First-principles data

Formula	Space group	Functional	Result
CaScNi10	Pmmm	r²SCAN	Bader volume averaged over Ca sites 12.1 Å³; Bader volume averaged over Sc sites 10.7 Å³; Bader volume averaged over Ni sites 13.2 Å³
CsC6HO4Cl2·2H2O	P21/c	r2SCAN+rVV10	Pugh ratio (K/G) 2.30; speed of sound (longitudinal) 3.54 km s⁻¹; shear wave velocity 1.86 km s⁻¹; v_m 2.08 km s⁻¹; Debye temperature 268 K; amorphous limit of the lattice thermal conductivity 0.76 W/(m K)